Compound  Space group  Theory  Result
ordered GeS0.5Se0.5Te  #156  r2SCAN+D3(BJ)  volume of the unit cell 294.5 Å³; number of atoms in the cell 12; volume per atom 24.55 Å³
Au4TiZr2  #107  r²SCAN  volume of the unit cell (Z = 2) 260.7 Å³
MoNi2Se5  #13  r2SCAN+rVV10  cell volume 1223 Å³; number of formula units Z 8; volume per atom 19.11 Å³
Al3Y6S14  #143  r²SCAN  volume of the unit cell 487.4 Å³; number of formula units Z 1; volume per atom 21.19 Å³
Nb2TaC3  #38  SevenNet-l3i5 (machine-learned potential)  volume of the unit cell (12 atoms) 140.7 Å³; volume per atom 11.73 Å³
ThRhSb  F-43m  r2SCAN+rVV10  volume of the conventional unit cell 298.0 Å³; number of atoms in the cell 12; volume per atom 24.83 Å³
In5Ru6Mo  #65  r²SCAN  unit cell volume (Z = 2) 386.4 Å³
ZnCd2Te3  #9  Stillinger-Weber (force field)  conventional cell volume (Z = 4) 768.2 Å³
Mo2WN  #12  r²SCAN  conventional cell volume (64 atoms) 830.7 Å³
ZnCu3Mg2  #166  r²SCAN  unit cell volume (hexagonal axes, 18 atoms) 259.7 Å³; volume per atom 14.43 Å³
SnHgBa2  #123  r²SCAN  unit cell volume (Z = 1) 150.5 Å³
Pd5PtB4  C2  GGA-PBEsol  unit cell volume (20 atoms) 236.5 Å³
Cd4SeTe3  Amm2  Stillinger-Weber (force field)  unit cell volume 517.3 Å³; number of formula units Z 2
Al2Mo  #139  r²SCAN  unit-cell volume 91.07 Å³; number of formula units Z 2
MgLa2C2  I4/mmm  PET-OMAD-S (machine-learned potential)  unit-cell volume 209.1 Å³; number of formula units Z 2; volume per atom 20.91 Å³
InNa2Sb  #225  r2SCAN+rVV10  volume of the conventional unit cell (Z = 4) 414.4 Å³; volume per atom 25.90 Å³
P3O5F3  #8  r2SCAN+D4  unit cell volume (Z = 2) 338.8 Å³
InAuMnTe3  #63  r2SCAN+rVV10  volume of the unit cell 632.6 Å³; number of atoms in the cell 24
ZnCm2(SO4)2(TeO3)2  #2  r²SCAN  unit cell volume 299.9 Å³; number of atoms in the cell 21
AlB7As8  #25  PET-MAD-S 1.6+D3(BJ) (machine-learned potential)  unit cell volume (Z = 1) 303.3 Å³; volume per atom 18.95 Å³
AuMn5  #189  SevenNet-l3i5 (machine-learned potential)  unit-cell volume 90.24 Å³; number of formula units Z 1; volume per atom 15.04 Å³
NbBiSr2O6  #12  GGA-PBEsol  unit cell volume 292.2 Å³; number of atoms in the cell 20
InGa5PBi5  #25  PET-OMat-S (machine-learned potential)  unit cell volume 388.5 Å³; number of formula units Z 1
Ta2Mn3O8  #88  AM05  cell volume V (Z = 8) 1224 Å³; volume per atom 11.77 Å³